Computed values

Task: estimate the rev-vdW-DF2 result for HfGeTe4 [Cmc21].
Answer: isolated-layer ionization energy IE (work function if metallic) 4.84 eV, net sheet magnetisation of a free-standing layer 0 μB per nm², calculated monolayer Eg,dir − Eg 0.08 eV and calculated Eg(monolayer) − Eg(bulk) 0.44 eV